Task: estimate the r2SCAN + SOC result for ZrFe2BC (space group Cmcm).
Answer: magnetocrystalline anisotropy constant 0.67 MJ/m³ and MAE 0.11 meV per magnetic atom

Task: estimate the r2SCAN+U+rVV10 shifted to the HSE06 gap result for CsKFeCl4 (space group P21).
Answer: threshold energy for direct absorption of 1 per micrometer 3.95 eV, theoretical E_onset − E_g 0.32 eV, threshold energy for direct absorption of 10 per micrometer 5.87 eV, optical absorption coefficient for vertical transitions at a wavelength of 589 nm 0.00 per μm and ideal solar conversion efficiency of a 0.5 micron thick PV cell without phonon-assisted absorption 0.1 %

Task: estimate the HSE result for H2MgO2 (space group Fd-3m, cubic).
Answer: theoretical band gap E_g 5.42 eV

Q: What does r2SCAN+rVV10 give for silica (110) (I-42d) covered by low-BaSi2O5 (100)?
A: The minimum interfacial distance is 1.65 angstrom.

Q: What does r²SCAN give for Hf3Ir3GaGe2 (space group P-62m) (remark: metallic, and in good metals electrons carry most of the heat)?
A: The K/μ is 2.09, the longitudinal elastic wave velocity (v_l) is 4.82 km/s, the shear wave velocity is 2.61 km/s, the mean sound velocity v_m is 2.91 km/s, the characteristic Debye temperature Θ is 341 K and the minimum phonon thermal conductivity is 0.87 W m⁻¹ K⁻¹.

Q: What does r2SCAN+rVV10 give for a (110) slab of Pd2Zr (space group I4/mmm, tetragonal)?
A: The work function is 4.16 eV.

Task: estimate the r²SCAN result for Ba3LaNb2O9 (space group P-3m1, trigonal).
Answer: elastic stiffness constant C11 224 GPa, elastic stiffness constant C12 88.7 GPa, elastic stiffness constant C13 98.0 GPa, elastic stiffness constant C33 153 GPa, elastic stiffness constant C44 76.3 GPa and elastic stiffness constant C14 -18.1 GPa

Task: estimate the HSE06 + SOC result for electron carriers in InPd2SbZr2 (space group I-42d, tetragonal).
Answer: S at carrier concentration 1e+18 cm⁻³ and T = 300 K -539 uV/K, S at carrier concentration 1e+19 cm⁻³ and T = 300 K -343 uV/K, S at carrier concentration 1e+20 cm⁻³ and T = 300 K -160 uV/K and S at carrier concentration 1e+21 cm⁻³ and T = 300 K -37 uV/K

Task: estimate the r²SCAN result for AsSSn2 (space group R-3m, rhombohedral).
Answer: DOS(E_F) (with SOC) 0.50 per eV per atom

Task: estimate the r2SCAN+rVV10 result for PbCdI2Br2 (space group C2/m).
Answer: E_f -0.86 eV atom⁻¹

Q: What does HSE06 + SOC give for holes in the valence band of PbFCl-type FLaS?
A: The S at carrier concentration 1e+18 cm⁻³ and T = 600 K is 694 uV/K, the S at carrier concentration 1e+19 cm⁻³ and T = 600 K is 496 uV/K, the S at carrier concentration 1e+20 cm⁻³ and T = 600 K is 302 uV/K and the S at carrier concentration 1e+21 cm⁻³ and T = 600 K is 137 uV/K.

Q: What does HSE06 + SOC give for PbS3 (space group P21/m, monoclinic)?
A: The thermoelectric power of the undoped crystal along its lowest-resistivity direction at 300 K is 68 uV/K, the thermoelectric power of the undoped crystal along its lowest-resistivity direction at 600 K is 49 uV/K, the thermoelectric power of the undoped crystal along its lowest-resistivity direction at 900 K is 41 uV/K, the Seebeck coeff. (intrinsic, 2nd most conductive direction, 300 K) is -339 uV/K, the Seebeck coeff. (intrinsic, 2nd most conductive direction, 600 K) is -202 uV/K and the Seebeck coeff. (intrinsic, 2nd most conductive direction, 900 K) is -145 uV/K.